Calculated properties

- Zr<sub>5</sub>Al<sub>2</sub>AsN (space group C2/c, #15): r2SCAN meta-GGA conventional cell volume (36 atoms) 645.8 Å³
- TaTi<sub>2</sub>CN<sub>2</sub> (space group Cm, #8): DFT (PBEsol) conventional cell volume (Z = 2) 122.3 Å³
- magnesium mercury copper sulfide (MgHgCu<sub>3</sub>S<sub>5</sub>) (space group R3m, #160): DFT (PBEsol) conventional cell volume (hexagonal axes) 579.3 Å³, number of atoms in the cell 30, volume per atom 19.31 Å³
- ordered In<sub>0.5</sub>Al<sub>0.25</sub>Ga<sub>0.25</sub>Se (space group P1, #1): DFT-LDA conventional cell volume (8 atoms) 199.7 Å³, volume per atom 24.96 Å³
- Ag8InSn2 (space group C2/m): TM conventional cell volume (22 atoms) 402.6 Å³
- Mn-Al-Pb compound MnAl<sub>6</sub>Pb<sub>2</sub> (space group P-62m, #189): r2SCAN+rVV10 conventional cell volume 175.8 Å³, number of atoms in the cell 9
- TaGe<sub>2</sub>Sb (space group R3m, #160): DFT (PBE) conventional cell volume (hexagonal axes) 258.3 Å³, number of formula units Z 3, volume per atom 21.52 Å³
- Cs2NaAlCl6 (space group Fm-3m): DFT (PBEsol) conventional cell volume 1061 Å³, number of atoms in the cell 40, volume per atom 26.53 Å³
- aluminum vanadium phosphide (Al<sub>3</sub>V<sub>3</sub>P<sub>8</sub>) (space group R3, #146): PET-OMat-S (machine-learned potential) conventional cell volume (hexagonal axes) 928.3 Å³, number of atoms in the cell 42
- alpha-WO<sub>3</sub> (space group P4/ncc, #130): PET-OMat-S (machine-learned potential) (remark: doubtful) conventional cell volume (Z = 4) 229.6 Å³, volume per atom 14.35 Å³
- NbMoO4 (space group P-421m): HSE06 hybrid DFT conventional cell volume 140.8 Å³, number of formula units Z 2
- rubidium chromium iodide (RbCrI<sub>3</sub>) (space group C2/c, #15): r2SCAN+rVV10 conventional cell volume (20 atoms) 755.8 Å³, volume per atom 37.79 Å³